Simulation summary

cubic RhB [F-43m, No. 216] | HSE06+D3 | unit cell volume 95.20 Å³ | number of formula units Z 4
tetragonal NiRuW2 [P4/mmm, No. 123] | PET-OMat-S (machine-learned potential) | unit cell volume (4 atoms) 56.66 Å³
cubic Pu4As3P [Pm-3m, No. 221] | GGA-PBEsol | volume of the conventional unit cell 187.0 Å³ | number of formula units Z 1
tetragonal InIr4Sc5 [P4/mmm, No. 123] | vdW-DF3-opt1 | volume of the conventional unit cell 175.5 Å³ | number of formula units Z 1 | volume per atom 17.55 Å³
trigonal AlGa2PAs2 [P3m1, No. 156] | GGA-PBEsol | volume of the conventional unit cell 131.2 Å³ | number of atoms in the cell 6
4H-SnS2 [P63mc] | PBE+D3(BJ) | cell volume 135.0 Å³ | number of atoms in the cell 6
monoclinic Mg18Pb11O40 [C2/m, No. 12] | r²SCAN | unit cell volume (138 atoms) 1690 Å³
zircon-type VYbO4 | GGA-PBEsol | cell volume V 302.0 Å³ | number of formula units Z 4
orthorhombic InRbSe [Cmcm, No. 63] | PET-MAD-S 1.6 (machine-learned potential) | volume of the conventional unit cell 404.6 Å³ | number of atoms in the cell 12
cubic Mg2Sr6N [Fm-3m, No. 225] | r²SCAN | conventional cell volume (Z = 4) 1353 Å³
wurtzite AlP [P63mc, No. 186] | SevenNet-l3i5 (machine-learned potential) | conventional cell volume (Z = 2) 83.45 Å³ | volume per atom 20.86 Å³
orthorhombic AgPF4 [Cmmm, No. 65] | GGA-PBEsol | conventional cell volume (Z = 2) 175.9 Å³
hexagonal BiLiCa [P63/mmc, No. 194] | rev-vdW-DF2 | unit-cell volume (Z = 2) 159.0 Å³
hexagonal Cu2SeTe [P-6m2, No. 187] | GGA-PBEsol | unit cell volume 72.22 Å³ | number of atoms in the cell 4
monoclinic BiYLaSe [Cm, No. 8] | GGA-PBEsol | conventional cell volume 230.3 Å³ | number of atoms in the cell 8 | volume per atom 28.79 Å³
orthorhombic K2SO4 | HSE | conventional cell volume 445.8 Å³ | number of atoms in the cell 28 | volume per atom 15.92 Å³
monoclinic Ag3RbTe2 [C2/m, No. 12] | MACE-MPA-0 (machine-learned potential) | unit cell volume (Z = 2) 459.3 Å³
tetragonal CrMoBa2O6 [I4/mmm, No. 139] | PBE+U | cell volume V 267.0 Å³ | number of formula units Z 2
orthorhombic Al2FeBO6 [Pmn21, No. 31] | r²SCAN+U | unit cell volume 176.0 Å³ | number of formula units Z 2
zinc-blende SiGe [F-43m] | r²SCAN | unit cell volume (8 atoms) 170.4 Å³
trigonal Al2GaN3 [P3m1, No. 156] | r²SCAN | cell volume (6 atoms) 64.45 Å³
tetragonal Bi3In3Au [I4mm, No. 107] | r²SCAN | cell volume V (Z = 2) 382.4 Å³
rhombohedral Ge3Si [R3m, No. 160] | r²SCAN | volume of the unit cell (hexagonal axes, 12 atoms) 264.6 Å³
trigonal Ga3In3P4As2 [P3m1, No. 156] | GGA-PBEsol | volume of the conventional unit cell (Z = 1) 282.8 Å³ | volume per atom 23.56 Å³